DFT results

r²SCAN predicts that a (111)-oriented Cu3Au-type Ni$_{3}$Pt surface (Ni$_{3}$Pt-terminated, with Ni$_{3}$Pt beneath) has a sphere-integrated magnetisation of the outermost platinum atoms of 0.32 μB and a sphere-integrated magnetisation of the outermost nickel atoms of 0.97 μB.
r²SCAN gives an Al1 Gd3 S7 Zn1(101̄0) slab in P6₃ (top layer half a plane of Zn, then S) a sphere-integrated magnetisation of the outermost gadolinium atoms of 6.96 μB.
r²SCAN+U predicts that a (111)-oriented double perovskite Ba$_{2}$NiMoO$_{6}$ surface (terminated by a half-occupied layer of Ni, with BaO$_{3}$ beneath) has a sphere-integrated magnetisation of the outermost nickel atoms of 1.49 μB.
r²SCAN+rVV10 gives a (010)-oriented C$_{16}$H$_{20}$Cl$_{2}$FeMnN$_{6}$O$_{2}$ surface in P$\bar{1}$, no. 2 (H-terminated, with N beneath) a sphere-integrated magnetisation of the outermost manganese atoms of 4.26 μB.
r²SCAN predicts that a (101)-oriented MnPd$_{4}$ surface in I4/m, no. 87 (terminated by a half-occupied layer of Mn, with Pd beneath) has a sphere-integrated magnetisation of the outermost manganese atoms of 4.27 μB.